SevenNet-0 (machine-learned potential) predicts that Li2AlRhO4 (lithium aluminum rhodium oxide) in P2/m has a bulk modulus of 120 GPa.
DFT-r2SCAN predicts that MgAl(HPO4)(PO4)·2H2O in P21 has a bulk modulus of 44 GPa.